formula & symmetry & method & result \\
\hline
rhombohedral Ba$_{2}$PbSc$_{4}$O$_{9}$ & No. 166 & MACE-MPA-0+D3(BJ) (machine-learned potential) & volume of the unit cell (hexagonal axes) 690.2 Å³; number of atoms in the cell 48 \\
orthorhombic C$_{4}$H$_{2}$BrIN$_{2}$ & No. 62 & r2SCAN+rVV10 & volume of the unit cell (Z = 4) 627.6 Å³; volume per atom 15.69 Å³ \\
tetragonal NiSc$_{6}$N$_{4}$ & No. 139 & r2SCAN & volume of the unit cell 290.4 Å³; number of formula units Z 2 \\
triclinic Sn$_{2}$GeSiO$_{8}$ & No. 1 & PBEsol & volume of the unit cell 247.7 Å³; number of formula units Z 2 \\